Q: What does DFT-r2SCAN give for Ge3Si5 (space group #35)?
A: The unit cell volume (16 atoms) is 336.2 Å³ and the volume per atom is 21.01 Å³.

Q: What does DFT-PBEsol give for intermetallic Cu2Sn (space group #225)?
A: The unit cell volume is 211.2 Å³ and the number of formula units Z is 4.

Q: What does PET-OMat-S (machine-learned potential) give for intermetallic Pd2AuAgSn4 (space group #164)?
A: The unit-cell volume is 178.8 Å³ and the number of formula units Z is 1.

Q: What does mBEEF give for Nb2AlMo (space group P4/mmm)?
A: The volume of the conventional unit cell (Z = 1) is 66.09 Å³ and the volume per atom is 16.52 Å³.

Task: estimate the optB88-vdW result for Hf3Se4Te2 (space group #156).
Answer: unit cell volume (Z = 1) 245.3 Å³

Task: estimate the DFT-PBEsol result for intermetallic GaAu2Cu9 (space group #164).
Answer: cell volume V (12 atoms) 151.2 Å³ and volume per atom 12.60 Å³

Task: estimate the DFT-r2SCAN result for the yttrium rhodium telluride YRhTe (space group #216).
Answer: volume of the unit cell 274.8 Å³ and number of atoms in the cell 12

Q: What does MACE-MPA-0 (machine-learned potential) give for MgZr3N (space group Pmmm)?
A: The conventional cell volume (Z = 1) is 95.53 Å³ and the volume per atom is 19.11 Å³.

Q: What does DFT-PBE give for Ag2SeTe (space group #19)?
A: The volume of the conventional unit cell is 410.4 Å³ and the number of atoms in the cell is 16.

Task: estimate the DFT-r2SCAN result for the yttrium nickel phosphide Y2Ni12P7 (space group #174).
Answer: unit-cell volume 256.2 Å³, number of atoms in the cell 21 and volume per atom 12.20 Å³

Q: What does PET-OMat-S (machine-learned potential) give for Al2BGaN4 (space group #40)?
A: The conventional cell volume (Z = 4) is 306.8 Å³ and the volume per atom is 9.587 Å³.

Q: What does SevenNet-l3i5 (machine-learned potential) give for the sodium actinium lead selenide NaAcPb2Se4 (space group #139)?
A: The cell volume is 482.1 Å³, the number of formula units Z is 2 and the volume per atom is 30.13 Å³.

Task: estimate the DFT-r2SCAN result for AgN3O4 (space group Pbca).
Answer: cell volume 787.2 Å³ and number of atoms in the cell 64

Task: estimate the DFT-r2SCAN result for Fe2SnGe (space group P6mm).
Answer: unit cell volume 199.1 Å³ and number of atoms in the cell 12

Task: estimate the MACE-MPA-0 (machine-learned potential) result for Hf4CN3 (space group I4/mmm).
Answer: cell volume V 188.3 Å³, number of atoms in the cell 16 and volume per atom 11.77 Å³

Task: estimate the r2SCAN+rVV10 result for the rubidium cobalt telluride Rb2CoTe2 (space group #72).
Answer: cell volume 743.4 Å³ and number of formula units Z 4

Q: What does DFT-r2SCAN give for Co4O12Si3 (space group #122)?
A: The volume of the unit cell (76 atoms) is 702.2 Å³ and the volume per atom is 9.240 Å³.

Task: estimate the DFT-r2SCAN result for V3AuC2 (space group P63/mmc).
Answer: unit cell volume (12 atoms) 135.6 Å³

Task: estimate the DFT-r2SCAN result for the indium ruthenium oxide InRuO3 (space group #62).
Answer: volume of the conventional unit cell (Z = 4) 223.6 Å³ and volume per atom 11.18 Å³

Task: estimate the DFT-r2SCAN result for intermetallic YRuAl (space group #57).
Answer: cell volume V 233.6 Å³, number of atoms in the cell 12 and volume per atom 19.47 Å³

Q: What does r2SCAN+rVV10 give for Cl10Nb2OTe4 (space group #2)?
A: The volume of the conventional unit cell is 464.8 Å³ and the number of formula units Z is 1.

Q: What does MACE-MPA-0 (machine-learned potential) give for the manganese cadmium selenide MnCd3Se4 (space group #111)?
A: The volume of the conventional unit cell is 232.9 Å³ and the number of formula units Z is 1.

Task: estimate the MACE-MPA-0 (machine-learned potential) result for Se3TaTe (space group #40).
Answer: unit-cell volume (20 atoms) 498.3 Å³ and volume per atom 24.92 Å³

Q: What does DFT-HSE06 give for AgBaO6TaTi (space group #216)?
A: The volume of the unit cell is 498.8 Å³, the number of atoms in the cell is 40 and the volume per atom is 12.47 Å³.